Computed values

| Crystal | Symmetry | Theory | Result |
|---|---|---|---|
| rhombohedral Mg-La-Ag compound MgLaAg$_2$ | R-3m | PET-OMAD-S (machine-learned potential) | volume of the conventional unit cell (hexagonal axes) 284.0 Å³; number of atoms in the cell 12 |
| tetragonal niobium molybdenum carbide Nb$_4$MoC$_5$ | I4/m | r²SCAN | volume of the conventional unit cell (20 atoms) 221.4 Å³ |
| tetragonal hafnium zirconium nitride HfZr$_4$N$_5$ | I4/m | PBEsol | volume of the conventional unit cell 234.1 Å³; number of formula units Z 2; volume per atom 11.70 Å³ |
| GaAlSb2 | Cm | PBE | volume of the conventional unit cell 191.1 Å³; number of atoms in the cell 8 |
| tetragonal Ba-La-Au compound Ba$_2$LaAu | P4mm | PET-MAD-S 1.6 (machine-learned potential) | volume of the conventional unit cell 164.9 Å³; number of atoms in the cell 4 |
| HgZn5Te6 | Pm | LDA | volume of the conventional unit cell 347.8 Å³; number of atoms in the cell 12 |
| LuAuTe2 | No. 166 | r2SCAN+rVV10 | volume of the conventional unit cell (hexagonal axes, 12 atoms) 330.5 Å³ |
| cubic mercury telluride HgTe | F-43m | Stillinger-Weber (force field) | volume of the conventional unit cell 269.6 Å³; number of formula units Z 4 |
| rhombohedral Ba-Mg-Ag-Ga compound Ba$_2$MgAg$_6$Ga | R-3m | r²SCAN | volume of the conventional unit cell (hexagonal axes) 777.3 Å³; number of atoms in the cell 30; volume per atom 25.91 Å³ |
| monoclinic ordered ZrSe$_{1.5}$S$_{1.5}$ | Pm | PBE+D3(BJ) | volume of the conventional unit cell 174.1 Å³; number of atoms in the cell 8 |
| Y2TaNbSn2 | P-4m2 | PBEsol | volume of the conventional unit cell (6 atoms) 138.6 Å³ |
| Ti2Nb2C3 | C2/m | r²SCAN | volume of the conventional unit cell (14 atoms) 168.7 Å³ |